First-principles data

HSE06 hybrid DFT predicts that Al7InP8 in P-3m1, no. 164 has a calculated bandgap of 0.00 eV. DFT-LDA gives the (11-20) facet of RbMnVCl6 in P312, no. 149 (thickness t = 9.5 Å) (remark: doubtful: the cells may differ in a second way, such as a distortion that only some of them made, so their differences needn't come from the stated change) a calculated bandgap of 0.00 eV. HSE06 hybrid DFT predicts that Y3ScO4Br4 in Amm2 has a calculated bandgap of 5.24 eV. HSE06 hybrid DFT gives Pt2CuLi in Pmmm, no. 47 a calculated bandgap of 0.00 eV.